[DFT-r2SCAN] Ga5Ti4 (I4/mmm): unit cell volume (18 atoms) = 283.5 Å³, volume per atom = 15.75 Å³